{"compound": "Rh2O3(III)-type In2O3", "experiment": "In2O3 (Ia-3): refractive index = 2.05 (298 K, at photon energy near the band gap), electronic permittivity = 4.5", "method": "r2SCAN shifted to the HSE06 gap", "static index of refraction (electronic only)": 2.04, "electronic part of the relative permittivity (ε_el)": 4.16, "real part of the complex refractive index at 589 nm": 2.11, "long-wavelength Δn": 0.019, "589 nm birefringence": 0.020, "direct absorption onset at α = 1 μm⁻¹ [eV]": 3.03}
{"compound": "hexagonal intermetallic ScIrSn", "space_group": "P-62m, #189", "method": "DFT (PBEsol)", "formation enthalpy [eV/atom]": -0.83}
{"compound": "anatase TiO2", "space_group": "I41/amd", "experiment": "electronic permittivity = 6.25 (anatase, single crystal, from square of refractive index)", "method": "DFT (r2SCAN)", "electronic part of the relative permittivity (ε_el)": 6.01, "minimum optical phonon frequency at q = 0 [1/cm]": 137, "highest phonon frequency at Γ with the non-analytical term correction [1/cm]": 860}
{"compound": "Sr4CaTe5", "space_group": "I4/mmm", "system": "(112) surface, ending in half a plane of CaTe over SrTe, from the bulk band edges", "method": "r2SCAN+rVV10", "surface ionization potential [eV]": 4.70}
{"compound": "tetragonal intermetallic V6AlGa", "space_group": "P-4m2, #115", "system": "2/2 superlattice", "method": "DFT (PBEsol)", "near-Fermi-level density of states (DOS, window half-width ≈ 0.4 eV) [states/eV per atom]": 1.453, "spin polarization near E_F [%]": -2.91, "largest single-site spin moment (m_max) [Bohr magnetons]": 0.146}
{"compound": "monoclinic MnInBr2Cl", "space_group": "P21/m, #11", "method": "hybrid DFT (HSE06)", "calculated electronic band gap [eV]": 3.54}
{"compound": "TbMgSn", "space_group": "I4/mmm", "method": "DFT (r2SCAN)", "shear modulus μ [GPa]": 42.6, "modulus of elasticity in tension [GPa]": 104, "Poisson ratio": 0.22, "ρ [g cm⁻³]": 6.52, "modulus of hydrostatic compression [GPa]": 61.9, "Ranganathan–Ostoja-Starzewski anisotropy index": 0.64}
{"compound": "V2O3F3", "space_group": "P1", "method": "hybrid DFT (HSE06)", "magnitude of the largest V magnetic moment within atomic spheres [Bohr magnetons]": 0.69, "magnitude of the largest O magnetic moment within atomic spheres [Bohr magnetons]": 0.12}
{"compound": "La11Ni4In9", "space_group": "Cmmm", "method": "DFT (r2SCAN)", "shear modulus μ [GPa]": 27.5, "modulus of elasticity in tension [GPa]": 70.5, "Poisson ratio": 0.28, "ρ [g cm⁻³]": 7.10, "modulus of hydrostatic compression [GPa]": 54.3, "Ranganathan–Ostoja-Starzewski anisotropy index": 0.37}
{"compound": "monoclinic calcium nickel silicide (Ca2Ni3Si2)", "space_group": "C2/m, #12", "method": "DFT (r2SCAN)", "plasma frequency [eV]": 3.62, "root mean square (RMS) electron velocity on the Fermi surface [×10⁵ m/s]": 4.13, "figure of merit ρ_0λ [×10⁻¹⁶ Ω m²]": 17.6, "minimum unscreened plasma frequency [eV]": 1.39, "largest principal value of ω_p [eV]": 4.90, "best-axis ρλ [×10⁻¹⁶ Ω m²]": 10.5}
{"compound": "hexagonal tantalum indium carbide (Ta2InC)", "space_group": "P63/mmc, #194", "method": "DFT (r2SCAN)", "interband ε_2 at 3 eV": 20, "interband ε_2 at 5 eV": 11}
{"compound": "huntite CaMg3(CO3)4", "system": "substitutional Mn on the Mg site", "method": "r2SCAN with HSE06 band edges", "zero-phonon line (ZPL) for electron capture at q = +1 [eV]": 4.94, "reorganisation energy λ for electron capture by a centre of charge +1 [eV]": 1.34, "⟨ħω⟩ (e⁻ capture, initial q = +1) [meV]": 95, "classical barrier for electron capture by multiphonon emission at a center of charge +1 [eV]": 2.42, "PL peak position for radiative electron capture by the +1 charge state [eV]": 3.60, "photoluminescence linewidth at room temperature for recombination of a conduction-band electron with the defect in charge state +1 [eV]": 0.86}
{"compound": "orthorhombic palladium bismuth telluride (Pd6Bi2Te)", "space_group": "Immm, #71", "method": "DFT (r2SCAN)", "unscreened free-carrier plasma energy ħω_p [eV]": 4.08, "smallest eigenvalue of the unscreened plasma frequency tensor [eV]": 3.41, "lowest bulk plasmon energy [eV]": 13.64, "solar absorptivity of the opaque material [%]": 42, "luminous transmittance of a 10 nm thick film [%]": 29, "energy width ΔE of the hyperbolic window [eV]": 0.00}
{"compound": "tetragonal intermetallic MgZr2Mn", "space_group": "P4/mmm, #123", "method": "DFT (r2SCAN)", "C11 [GPa]": 136, "C12 [GPa]": 31.6, "C13 [GPa]": 43.1, "C33 [GPa]": 124, "C44 [GPa]": 56.9, "C66 [GPa]": 18.9}
{"compound": "Cs3TeO4Cl", "space_group": "P-43m", "method": "r2SCAN+rVV10", "formation enthalpy [eV/atom]": -1.67}
{"compound": "tetragonal palladium nickel phosphide (PdNiP)", "space_group": "P4/nmm, #129", "system": "(100) surface plane, 10.7 Å thick layer", "method": "PBEsol+DMFT", "calculated electronic band gap [eV]": 0.00}